Simulation summary

SnZn4Pt15 in No. 123; r2SCAN; electrons per atom (filled shells, Pt 5d): 9.0; band centre from the Fermi level (filled shells, Pt 5d): -3.33 eV; electrons per atom (filled shells, Zn 3d): 10; band centre from the Fermi level (filled shells, Zn 3d): -7.08 eV; electrons per atom (filled shells, Sn 5s): 1.5; band centre from the Fermi level (filled shells, Sn 5s): -7.87 eV
TiB (001) on a VRh3 (100) substrate; r2SCAN+rVV10; work of separation: 5.13 J/m²; shortest distance across: 2.07 Å; contact potential: -1.44 eV
Rh5Sr6O15 in No. 155; r2SCAN shifted to the HSE06 gap; refractive index at long wavelengths: 2.65; electronic permittivity: 7.05; birefringence at long wavelengths: 1.200; birefringence at 589 nm: 1.092; onset of direct absorption at 1 per μm: 1.61 eV; theoretical onset above band gap: 0.07 eV
Ga2Ti5N3 in R-3m, interstitial Zn; r2SCAN; binding energy of one added Zn atom: -1.53 eV; voltage for one added Zn atom: -0.76 V; volume that one added Zn atom takes up: 11.3 Å³; change of the cell's net moment with one Zn atom added: 0.00 μB
Zn3Au2NiSc3 in No. 189; r2SCAN; electrons per atom (filled shells, Sc 3d): 2.0; band centre from the Fermi level (filled shells, Sc 3d): -2.13 eV; electrons per atom (filled shells, Ni 3d): 9.0; band centre from the Fermi level (filled shells, Ni 3d): -1.87 eV; electrons per atom (filled shells, Au 5d): 9.6; band centre from the Fermi level (filled shells, Au 5d): -5.46 eV
SnZn2GeP4 in No. 82, conduction electrons; HSE06 + spin-orbit coupling; highest power factor over relaxation time (300 K): 23 ×10¹⁰ W/(m K² s); highest power factor over relaxation time (600 K): 73 ×10¹⁰ W/(m K² s); highest power factor over relaxation time (900 K): 120 ×10¹⁰ W/(m K² s)
AlTeAt in No. 2; r2SCAN+D3(BJ); highest zone-centre vibration of the computed cell: 383.6 cm⁻¹
Zn5Pd6Sc in No. 65; r2SCAN; states at the Fermi level per eV per atom of its element (Sc 3d): 0.59; states at the Fermi level per eV per atom of its element (Pd 4d): 0.11; states at the Fermi level per eV per atom of its element (Zn 3d): 0.007